Simulation summary

- TlCuPu2S4 (Cmcm): r²SCAN electrons per atom (filled shells, Pu 5f) 5.3, band centre from the valence band top (filled shells, Pu 5f) -0.85 eV, electrons per atom (filled shells, S 3p) 4.6, band centre from the valence band top (filled shells, S 3p) -3.39 eV
- Pt₂Zr₂La (I4/mmm, No. 139): r²SCAN electrons per atom (filled shells, Pt 5d) 8.8, band centre from the Fermi level (filled shells, Pt 5d) -4.29 eV
- ZnRhY (Pnma, No. 62): r²SCAN field gradient Vzz (Y) 3.20 ×10²¹ V/m², field gradient's asymmetry (Y) 0.06, field gradient Vzz (Rh) -7.08 ×10²¹ V/m², field gradient's asymmetry (Rh) 0.89, field gradient Vzz (Zn) -2.58 ×10²¹ V/m², field gradient's asymmetry (Zn) 0.44
- Zn4O(AsO4)2 (P21/c), interstitial H, in the growth that favours it most: r2SCAN with HSE06 band edges formation energy with Fermi level at valence band top (charge +1) -2.05 eV, formation energy with Fermi level at valence band top (charge 0) 1.71 eV, formation energy with Fermi level at valence band top (charge -1) 5.69 eV